Computed values

- cubic germanium monotelluride: r²SCAN+rVV10 cell volume 209.1 Å³, number of formula units Z 4, volume per atom 26.14 Å³
- fluorite-type AuGa2: PBEsol cell volume (Z = 4) 225.0 Å³, volume per atom 18.75 Å³
- SiGe (space group R-3m, rhombohedral): GFN1-xTB (tight binding) cell volume (hexagonal axes, 12 atoms) 278.0 Å³
- PtAu (space group P-6m2): PBEsol cell volume 32.02 Å³, number of formula units Z 1, volume per atom 16.01 Å³
- ThRhH6 (space group R-3m, rhombohedral): r2SCAN cell volume (hexagonal axes, 24 atoms) 215.8 Å³
- PaRu2 (space group Cmmm, orthorhombic): r2SCAN cell volume 209.4 Å³, number of formula units Z 4
- orthorhombic bismuth metasilicate (space group Cmc21, orthorhombic): r2SCAN cell volume (32 atoms) 446.7 Å³, volume per atom 13.96 Å³
- Mn3Pd (space group P-4m2, tetragonal): PBEsol cell volume 51.27 Å³, number of formula units Z 1, volume per atom 12.82 Å³
- KTaF6 (potassium hexafluorotantalate) (space group Fm-3m, cubic): PBE cell volume (Z = 4) 786.6 Å³
- AgBiF4 (space group P4/mmm, tetragonal): r²SCAN0 cell volume 90.24 Å³, number of formula units Z 1, volume per atom 15.04 Å³
- BaZrP2O8 (space group P-3m1): HSE06 cell volume 183.1 Å³, number of formula units Z 1
- Hf4PtS6Se4 (space group P3m1, trigonal): PET-MAD-S 1.6+D3(BJ) (machine-learned potential) cell volume (Z = 1) 338.6 Å³
- AlBAs2 (space group P-4m2): PBEsol cell volume 72.16 Å³, number of atoms in the cell 4
- Nb2Mn3Al (space group P63/mmc): r2SCAN cell volume (Z = 2) 177.4 Å³
- NbRh2Sn (space group I4/mmm): HSE06 cell volume (Z = 2) 127.0 Å³
- TiOF (titanium(III) oxyfluoride) (space group P4/mmm, tetragonal): r2SCAN cell volume (3 atoms) 32.10 Å³
- chalcopyrite silver aluminium telluride: PBEsol cell volume (Z = 4) 478.6 Å³, volume per atom 29.91 Å³
- EuICl (space group P4/nmm): r²SCAN+rVV10 cell volume (Z = 2) 180.9 Å³, volume per atom 30.15 Å³
- NOClF4 (space group I4cm): rVV10 cell volume 397.3 Å³, number of formula units Z 4
- Ge2C (space group I-4m2, tetragonal): LDA cell volume 179.1 Å³, number of formula units Z 4, volume per atom 14.93 Å³
- RbWSbO6 (space group Ima2): r2SCAN cell volume 545.8 Å³, number of atoms in the cell 36, volume per atom 15.16 Å³
- IrO2 (space group P42/mnm): r²SCAN+rVV10 cell volume 64.12 Å³, number of atoms in the cell 6
- LaTe3 (lanthanum tritelluride) (space group Cmcm, orthorhombic): vdW-DF3-opt2 cell volume (16 atoms) 510.1 Å³, volume per atom 31.88 Å³
- hexagonal diamond (carbon): PET-OMAD-S (machine-learned potential) cell volume (4 atoms) 22.56 Å³